Simulation summary

| Formula | Symmetry | Method | Result |
|---|---|---|---|
| NbSe₂ (niobium(IV) selenide) | No. 194 | PBE+D3(BJ) | unit cell volume 245.2 Å³; number of atoms in the cell 12 |
| VTaC2 | R-3m | GGA-PBEsol | unit cell volume (hexagonal axes) 119.0 Å³; number of formula units Z 3 |
| Pb₃HfTi₂O₉ | No. 65 | r2SCAN meta-GGA | unit cell volume 385.6 Å³; number of formula units Z 2; volume per atom 12.85 Å³ |
| Cu₂CdSiSeSTe₂ | No. 1 | MACE-MPA-0 (machine-learned potential) | unit cell volume 200.5 Å³; number of formula units Z 1; volume per atom 25.07 Å³ |